1. Na₂Tl₃GaBr₆ (C2/m): r2SCAN+rVV10 hole effective mass along b 0.37 m0, hole effective mass along c 0.38 m0, mh* (⊥ bc plane) 43 m0
2. LiPrW₂O₈ (P1̄): r2SCAN hole effective mass along a direction 3° from [11̄0] 3.4 m0, hole effective mass along a direction 4° from [110] 6.1 m0, effective hole mass along a direction tilted 5° from the normal to the a–b plane 15 m0